DFT results

Ca6N in P-3m1
functional: BEEF-vdW
V/N: 33.9 Å^3/atom

Au3Mn4Ti2 in P4/nmm
functional: r²SCAN
V/N: 16.0 Å^3/atom